Formula	Symmetry	Theory	Result
rhombohedral B$_5$AsSb$_4$	R3m	PET-OMAD-S (machine-learned potential)	unit cell volume (hexagonal axes, 30 atoms) 509.2 Å³; volume per atom 16.97 Å³
cubic strontium thorium fluoride SrThF$_6$	Fm$\bar{3}$m	HISS	cell volume V (Z = 4) 806.5 Å³
HfCr3C2N2	C2/m	r²SCAN	volume of the unit cell (16 atoms) 148.3 Å³; volume per atom 9.269 Å³
tetragonal barium strontium ruthenium oxide BaSrRu$_2$O$_6$	P4/mmm	r²SCAN	unit-cell volume 125.7 Å³; number of formula units Z 1
hexagonal vanadium tungsten carbide VWC$_2$	P$\bar{6}$m2	r²SCAN	unit cell volume 45.43 Å³; number of formula units Z 1
L12 AgCu$_3$	-	r²SCAN	unit cell volume 51.76 Å³; number of atoms in the cell 4
orthorhombic titanium tin sulfide TiSnS$_4$	P222$_1$	PBEsol	unit cell volume 306.5 Å³; number of formula units Z 2
Hf5AlC2	P-6m2	PET-OMAD-S (machine-learned potential)	cell volume 135.3 Å³; number of atoms in the cell 8
monoclinic lanthanum zinc oxide LaZnO$_2$	P2$_1$/m	r²SCAN	unit cell volume (Z = 20) 1170 Å³
LaRhPd4	Cmmm	r²SCAN	unit cell volume (Z = 2) 218.0 Å³; volume per atom 18.17 Å³
monoclinic francium aluminum antimonide Fr$_6$AlSb$_3$	P2$_1$/m	r²SCAN+rVV10	conventional cell volume 916.2 Å³; number of formula units Z 2; volume per atom 45.81 Å³
rhombohedral silver lead ruthenium oxide Ag$_3$PbRu$_4$O$_{12}$	R3m	r²SCAN	unit cell volume (hexagonal axes) 780.0 Å³; number of formula units Z 3; volume per atom 13.00 Å³